Computed values

## C (space group Fd-3m), Sn on C's site next to Sn on C's site
DFT-r2SCAN results
remark: Sn_C–Sn_C(0) may not be converged
ΔE relative to the closest pair (lowest found, q = 0, d = 2.52 Å): -4.61 eV
ΔE relative to the closest pair (lowest found, q = 0, d = 2.95 Å): -5.16 eV
ΔE relative to the closest pair (lowest found, q = 0, d = 3.56 Å): -4.55 eV